Calculated properties

Calculations on BCuS₂ (No. 4) (at T = 300 K) with r²SCAN yield an a-axis lattice thermal conductivity of 2.2 W/(m K), a κ_L along b of 2.0 W/(m K) and a lattice thermal conductivity along the c axis of 2.1 W/(m K).
Calculations on AsFO (No. 2) (at p = 2 GPa) with SevenNet-l3i5+D3(BJ) (machine-learned potential) (remark: without LO-TO splitting) yield a highest optical phonon frequency at Γ of 689 cm⁻¹.